First-principles data

Crystal	Symmetry	Theory	Result
YTaN2	R-3m, rhombohedral	r2SCAN	main component Vzz of the EFG tensor at Y -3.78 ×10²¹ V/m²; quadrupole asymmetry parameter for yttrium 0.00; main component Vzz of the EFG tensor at Ta -2.74 ×10²¹ V/m²; quadrupole asymmetry parameter for tantalum 0.00; magnitude of the Ta quadrupole coupling constant 210 MHz; Ta NQR frequency ν_NQR (highest line) 45.1 MHz
Sc2Fe3Ru	P63/mmc, hexagonal	r2SCAN	main component Vzz of the EFG tensor at Ru -5.83 ×10²¹ V/m²; quadrupole asymmetry parameter for ruthenium 0.00; magnitude of the Ru quadrupole coupling constant 64.8 MHz; Ru NQR frequency ν_NQR (highest line) 19.4 MHz
CaEu2Ag3Pb3	P-6m2, hexagonal	r2SCAN	main component Vzz of the EFG tensor at Ca -0.07 ×10²¹ V/m²; quadrupole asymmetry parameter for calcium 0.13; magnitude of the Ca quadrupole coupling constant 0.064 MHz; Ca NQR frequency ν_NQR (highest line) 0.014 MHz; main component Vzz of the EFG tensor at Eu 1.13 ×10²¹ V/m²; quadrupole asymmetry parameter for europium 0.01
SrLaMnNbO6	Pc, monoclinic	r²SCAN+U	main component Vzz of the EFG tensor at Nb -1.24 ×10²¹ V/m²; quadrupole asymmetry parameter for niobium 0.70; magnitude of the Nb quadrupole coupling constant 9.58 MHz; Nb NQR frequency ν_NQR (highest line) 1.53 MHz
Na4Ga3Ge3O12I sodalite	-	r2SCAN	main component Vzz of the EFG tensor at Na 0.53 ×10²¹ V/m²; quadrupole asymmetry parameter for sodium 0.00; magnitude of the Na quadrupole coupling constant 1.34 MHz; Na NQR frequency ν_NQR (highest line) 0.668 MHz; main component Vzz of the EFG tensor at Ga -0.10 ×10²¹ V/m²; quadrupole asymmetry parameter for gallium 0.00
Fe2Ge	Pnma, orthorhombic	r2SCAN	main component Vzz of the EFG tensor at Ge -7.88 ×10²¹ V/m²; quadrupole asymmetry parameter for germanium 0.20; magnitude of the Ge quadrupole coupling constant 37.3 MHz; Ge NQR frequency ν_NQR (highest line) 6.20 MHz
YTi2Ga4	I4/mmm, tetragonal	r2SCAN	main component Vzz of the EFG tensor at Y 7.71 ×10²¹ V/m²; quadrupole asymmetry parameter for yttrium 0.00; main component Vzz of the EFG tensor at Ti -2.40 ×10²¹ V/m²; quadrupole asymmetry parameter for titanium 0.00; magnitude of the Ti quadrupole coupling constant 14.3 MHz; Ti NQR frequency ν_NQR (highest line) 3.07 MHz
CuNiF6	R-3, rhombohedral	r²SCAN+U	main component Vzz of the EFG tensor at Cu -0.192 ×10²¹ V/m²; quadrupole asymmetry parameter for copper 0.00; magnitude of the Cu quadrupole coupling constant 1.02 MHz; Cu NQR frequency ν_NQR (highest line) 0.511 MHz; main component Vzz of the EFG tensor at Ni 15.6 ×10²¹ V/m²; quadrupole asymmetry parameter for nickel 0.00
Sr2MnTaO6	C2/m, monoclinic	r²SCAN+U	main component Vzz of the EFG tensor at Sr -2.50 ×10²¹ V/m²; quadrupole asymmetry parameter for strontium 0.94; magnitude of the Sr quadrupole coupling constant 18.5 MHz; Sr NQR frequency ν_NQR (highest line) 2.85 MHz; main component Vzz of the EFG tensor at Mn -3.82 ×10²¹ V/m²; quadrupole asymmetry parameter for manganese 0.16
scandium(III) bromide	C2/m, monoclinic	r²SCAN+rVV10	main component Vzz of the EFG tensor at Sc -0.071 ×10²¹ V/m²; quadrupole asymmetry parameter for scandium 0.27; magnitude of the Sc quadrupole coupling constant 0.377 MHz; Sc NQR frequency ν_NQR (highest line) 0.080 MHz
Y8Si3Te3S	R-3m	r²SCAN+rVV10	main component Vzz of the EFG tensor at Si 0.44 ×10²¹ V/m²; quadrupole asymmetry parameter for silicon 0.79; main component Vzz of the EFG tensor at Te -4.65 ×10²¹ V/m²; quadrupole asymmetry parameter for tellurium 0.18; main component Vzz of the EFG tensor at S 0.17 ×10²¹ V/m²; quadrupole asymmetry parameter for sulfur 0.00
Ca2Au3Sn	Fmmm, orthorhombic	r2SCAN	main component Vzz of the EFG tensor at Sn 18.7 ×10²¹ V/m²; quadrupole asymmetry parameter for tin 0.09
ZrSeSBr2	P-1, triclinic	r²SCAN+rVV10	main component Vzz of the EFG tensor at Zr -1.74 ×10²¹ V/m²; quadrupole asymmetry parameter for zirconium 0.29; magnitude of the Zr quadrupole coupling constant 7.40 MHz; Zr NQR frequency ν_NQR (highest line) 2.18 MHz; main component Vzz of the EFG tensor at Se 51.0 ×10²¹ V/m²; quadrupole asymmetry parameter for selenium 0.01
BaPd3P2	C2/m	r2SCAN	main component Vzz of the EFG tensor at Ba -8.72 ×10²¹ V/m²; quadrupole asymmetry parameter for barium 0.16; magnitude of the Ba quadrupole coupling constant 49.8 MHz; Ba NQR frequency ν_NQR (highest line) 25.0 MHz
TiMo2Ga2	P4/mbm, tetragonal	r2SCAN	main component Vzz of the EFG tensor at Ti -0.31 ×10²¹ V/m²; quadrupole asymmetry parameter for titanium 0.00; magnitude of the Ti quadrupole coupling constant 1.87 MHz; Ti NQR frequency ν_NQR (highest line) 0.400 MHz; main component Vzz of the EFG tensor at Mo -3.97 ×10²¹ V/m²; quadrupole asymmetry parameter for molybdenum 0.05
Ni3ZnB	Pmma	r2SCAN	main component Vzz of the EFG tensor at Zn 0.23 ×10²¹ V/m²; quadrupole asymmetry parameter for zinc 0.62; magnitude of the Zn quadrupole coupling constant 0.690 MHz; Zn NQR frequency ν_NQR (highest line) 0.194 MHz; main component Vzz of the EFG tensor at B 0.53 ×10²¹ V/m²; quadrupole asymmetry parameter for boron 0.88
TlScCr2O8	P-3m1	r2SCAN	main component Vzz of the EFG tensor at Cr -0.44 ×10²¹ V/m²; quadrupole asymmetry parameter for chromium 0.00; magnitude of the Cr quadrupole coupling constant 1.59 MHz; Cr NQR frequency ν_NQR (highest line) 0.793 MHz
Gd2PtAl4Ge2	I4/mmm, tetragonal	r2SCAN	main component Vzz of the EFG tensor at Gd 2.92 ×10²¹ V/m²; quadrupole asymmetry parameter for gadolinium 0.05; magnitude of the Gd quadrupole coupling constant 89.7 MHz; Gd NQR frequency ν_NQR (highest line) 44.9 MHz; main component Vzz of the EFG tensor at Al 3.70 ×10²¹ V/m²; quadrupole asymmetry parameter for aluminum 0.67
C22H20Mn2N4O12P2	P-1, triclinic	r²SCAN+rVV10	main component Vzz of the EFG tensor at Mn -0.47 ×10²¹ V/m²; quadrupole asymmetry parameter for manganese 0.77; magnitude of the Mn quadrupole coupling constant 3.79 MHz; Mn NQR frequency ν_NQR (highest line) 1.04 MHz; main component Vzz of the EFG tensor at P -3.45 ×10²¹ V/m²; quadrupole asymmetry parameter for phosphorus 0.71
Pt5Zn	Cmmm, orthorhombic	r2SCAN	main component Vzz of the EFG tensor at Zn 1.12 ×10²¹ V/m²; quadrupole asymmetry parameter for zinc 0.13; magnitude of the Zn quadrupole coupling constant 3.32 MHz; Zn NQR frequency ν_NQR (highest line) 0.991 MHz
Sc5PdAl4	P4/mmm	r2SCAN	main component Vzz of the EFG tensor at Pd -3.97 ×10²¹ V/m²; quadrupole asymmetry parameter for palladium 0.00; magnitude of the Pd quadrupole coupling constant 63.4 MHz; Pd NQR frequency ν_NQR (highest line) 19.0 MHz
HfZr2NiRh2In3	Amm2, orthorhombic	r2SCAN	main component Vzz of the EFG tensor at Hf 14.8 ×10²¹ V/m²; quadrupole asymmetry parameter for hafnium 0.12; magnitude of the Hf quadrupole coupling constant 1203 MHz; Hf NQR frequency ν_NQR (highest line) 257 MHz; main component Vzz of the EFG tensor at Zr 4.54 ×10²¹ V/m²; quadrupole asymmetry parameter for zirconium 0.21
BaNd2PdO5	P4/mbm, tetragonal	r2SCAN	main component Vzz of the EFG tensor at Ba -6.43 ×10²¹ V/m²; quadrupole asymmetry parameter for barium 0.00; magnitude of the Ba quadrupole coupling constant 36.7 MHz; Ba NQR frequency ν_NQR (highest line) 18.4 MHz
Cs4LaAc3Se8	R-3m, rhombohedral	r²SCAN+rVV10	main component Vzz of the EFG tensor at La 4.17 ×10²¹ V/m²; quadrupole asymmetry parameter for lanthanum 0.00; magnitude of the La quadrupole coupling constant 20.8 MHz; La NQR frequency ν_NQR (highest line) 4.45 MHz; main component Vzz of the EFG tensor at Ac 11.7 ×10²¹ V/m²; quadrupole asymmetry parameter for actinium 0.18